Within DFT (PBE), Fe<sub>7</sub>Co<sub>4</sub>Ni<sub>3</sub> (P4/mmm, tetragonal) (remark: another spin order may be lower) is found to have a magnetic moment per formula unit of 27.92 μB.
Within r2SCAN meta-GGA, CaB<sub>6</sub> (Pm-3m, cubic) is found to have a magnetic moment per formula unit of 0.00 μB.
Ca<sub>2</sub>YTh<sub>3</sub>Sb<sub>6</sub> (P-31m, trigonal) was studied in r2SCAN meta-GGA, where its magnetic moment per formula unit equals 0.00 μB.
Within DFT (PBE), LiMnO<sub>4</sub> (Cmcm, orthorhombic) is found to have a magnetic moment per formula unit of 0.00 μB.
ScHBrCl (Cmc2<sub>1</sub>, orthorhombic) was studied in HSE06+D3, where its magnetic moment per formula unit equals 0.00 μB.
Within r2SCAN meta-GGA, AgAlTi<sub>2</sub>O<sub>6</sub> (P2<sub>1</sub>/m, monoclinic) is found to have a magnetic moment per formula unit of 0.00 μB.
Within r2SCAN+U, PtAu2CrO6 (P2/m) is found to have a magnetic moment per formula unit of 0.00 μB.
Within PBE0, dwornikite (NiSO<sub>4</sub>·H<sub>2</sub>O) (remark: in its own antiferromagnetic order) is found to have a magnetic moment per formula unit of 0.00 μB.
Pd<sub>4</sub>Au<sub>3</sub>Al (I4/mmm, tetragonal) was studied in r2SCAN meta-GGA, where its magnetic moment per formula unit equals 0.00 μB.
V3As2Se3 (P63/mmc) was studied in r2SCAN+rVV10, where its magnetic moment per formula unit equals 0.00 μB.
Within r2SCAN meta-GGA, GdB2C2 (P4/mbm) is found to have a magnetic moment per formula unit of 0.00 μB.
Lu<sub>2</sub>BiCl<sub>2</sub> (P-3m1, trigonal) was studied in r2SCAN+rVV10, where its magnetic moment per formula unit equals 0.00 μB.
Mn<sub>2</sub>AsCl (P4mm, tetragonal) was studied in RPBE, where its magnetic moment per formula unit equals 0.00 μB.
Within r2SCAN meta-GGA, Zr3CON (Imm2) is found to have a magnetic moment per formula unit of 0.00 μB.
Within HSE06 hybrid DFT, SrHfO<sub>3</sub> (R-3c, rhombohedral) is found to have a magnetic moment per formula unit of 0.00 μB.
Ba3Ga3Ge2TaO14 (P321) was studied in r2SCAN meta-GGA, where its magnetic moment per formula unit equals 0.00 μB.
VMoCrNi<sub>9</sub> (R3m, rhombohedral) was studied in DFT (PBE), where its magnetic moment per formula unit equals 0.00 μB.
LaGdO<sub>2</sub>Te (P3m1, trigonal) was studied in DFT-LDA (remark: another spin order may be lower), where its magnetic moment per formula unit equals 7.0 μB.
In<sub>4</sub>Sn (R-3m, rhombohedral) was studied in r2SCAN+rVV10, where its magnetic moment per formula unit equals 0.00 μB.
HfTiV<sub>2</sub>O<sub>8</sub> (Cm, monoclinic) was studied in r2SCAN meta-GGA (remark: another spin order may be lower), where its magnetic moment per formula unit equals 2.00 μB.
Within r2SCAN meta-GGA, RbXeF3 (P63/mmc) is found to have a magnetic moment per formula unit of 0.00 μB.
PtNi<sub>2</sub>Fe<sub>3</sub> (P3m1, trigonal) was studied in DFT (PBE) (remark: another spin order may be lower), where its magnetic moment per formula unit equals 9.91 μB.
Ba2GeSiP4 (P2/c) was studied in r2SCAN meta-GGA, where its magnetic moment per formula unit equals 0.00 μB.
Within r2SCAN meta-GGA, Sc<sub>2</sub>ZrO<sub>5</sub> (Pnma, orthorhombic) is found to have a magnetic moment per formula unit of 0.00 μB.
Within r2SCAN+U, Cs2UI5Br (Cm, monoclinic) is found to have a magnetic moment per formula unit of 0.00 μB.
MgZrCo<sub>4</sub> (F-43m, cubic) was studied in HSE06 hybrid DFT, where its magnetic moment per formula unit equals 6.28 μB.
Within r2SCAN meta-GGA, KNa<sub>2</sub>AuO<sub>2</sub> (Pnnm, orthorhombic) is found to have a magnetic moment per formula unit of 0.00 μB.
Within DFT (PBE), Nb<sub>3</sub>Cr<sub>3</sub>Ga<sub>2</sub> (Pmm2, orthorhombic) is found to have a magnetic moment per formula unit of 0.43 μB.
Within r2SCAN+rVV10, BiInSn<sub>6</sub>Te<sub>8</sub> (Fm-3m, cubic) is found to have a magnetic moment per formula unit of 0.00 μB.
ZrWCoSi2 (I-4m2) was studied in HSE06 hybrid DFT (remark: another spin order may be lower), where its magnetic moment per formula unit equals 2.52 μB.
Within r2SCAN+U, Sr16Cu7WO28 (P1) (remark: the magnetic order is undecided) is found to have a magnetic moment per formula unit of 1.00 μB.
Within DFT (PBEsol), CrFe<sub>3</sub>Co<sub>8</sub> (Cm, monoclinic) (remark: doubtful; another spin order may be lower) is found to have a magnetic moment per formula unit of 14.19 μB.